Calculated properties

We ran r2SCAN meta-GGA on Ti3ReAu2 (P4/mmm) and found that its net magnetic moment is 0.2 μB/atom.
We ran r2SCAN meta-GGA on CaY2Mg5 (Cmmm) and found that its net magnetic moment is 0.0 μB/atom.
When FePt5Cu2 (I4/mmm) is calculated with r2SCAN meta-GGA, the net magnetic moment is 0.7 μB/atom.
We ran r2SCAN meta-GGA on Nd4Rh2Hg5 (P2/m) (remark: 4f moments left out) and found that its net magnetic moment is 0.0 μB/atom.